Computed values

Calculations on Sc2TiZn6 (P6/mmm, hexagonal) with DFT-r2SCAN yield an absorption of a small sphere in water (400 to 700 nm) of 22 μm²/μm³ and an absorption of a small sphere in water (700 to 1350 nm) of 5.5 μm²/μm³.